Simulation summary

Formula  Symmetry  Functional  Result
CrFe4Ni  No. 216  r²SCAN+rVV10  electronic DOS in a window of about ±0.2 eV centered on the Fermi energy 0.817 states/eV per atom; degree of spin polarisation around EF -26.46 %; maximum atom-resolved spin moment 3.304 Bohr magnetons
FeSn2  I4/mcm  r²SCAN  average Bader volume of Fe 13.9 Å^3; average Bader volume of Sn 21.9 Å^3